DFT results

- BaSbAsO6 (P312): r²SCAN constant-volume specific heat capacity at 298 K 0.381 J/(g K)